DFT results

Ag3VS3Te (space group R3m); PET-MAD-S 1.6 (machine-learned potential); conventional cell volume (hexagonal axes, 24 atoms) 675.5 Å³
ThCr2Si2-type BaRu2As2 (space group I4/mmm); r²SCAN; conventional cell volume (10 atoms) 214.7 Å³
hexagonal tungsten(VI) oxide (space group #191); PET-OMAD-S (machine-learned potential); conventional cell volume 180.6 Å³; number of formula units Z 3; volume per atom 15.05 Å³
MgSrO₂ (space group #166); PET-OMat-S (machine-learned potential); conventional cell volume (hexagonal axes, Z = 3) 161.5 Å³; volume per atom 13.46 Å³